Simulation summary

| formula | space group | functional | result | expt. |
|---|---|---|---|---|
| zircon-type ScPO4 | I4_1/amd | PET-OMAD-S (machine-learned potential) | mean coefficient of linear thermal expansion at T = 300 K 5.139 ppm/°C; α⊥c(300 K) 4.429 ppm/°C; linear thermal expansivity along c at 300 K 6.560 ppm/°C; average Grüneisen parameter at 300 K 0.896; isobaric heat capacity at 300 K 99.00 J/(mol K); entropy at 298.15 K 84.78 J/(mol K) | linear thermal expansion coefficient 5.5 10⁻⁶/K (zircon, 293 to 1473 K, average over axes, high-temperature XRD), linear thermal expansion coefficient 8.4 10⁻⁶/K (zircon, along c, 293 to 1473 K, high-temperature XRD), heat capacity 93.05 J/(mol K) (298 K) |
| IBrCl | P-1 | a learned potential, harmonic, on a structure that the potential relaxed and DFT didn't | upper-to-lower edge frequency ratio of the lowest phonon band gap (machine-learning potential, 1 if no gap) 1.07; EZP (ML potential) 20.3 meV per atom; harmonic lattice entropy at 298 K from ML force field phonons 148.5 J/(mol K) | - |